Calculated properties

thallium(I) telluride (C2/c, no. 15) was studied in B3LYP (remark: it relaxed far from the starting structure), where its unit cell volume equals 5383 Å³ and its number of atoms in the cell equals 132.